Calculated properties

TmCu2Ge2 (I4/mmm), (103) surface; r2SCAN (remark: on (103), with the saddle 0.23 eV below the gas); dissociative adsorption barrier of gas-phase H2O (r2SCAN) 0.00 eV
CaAg (Cmcm, orthorhombic), (010) slab; r2SCAN (remark: on (010), with the saddle 0.53 eV below the gas); dissociative adsorption barrier of gas-phase H2O (r2SCAN) 0.00 eV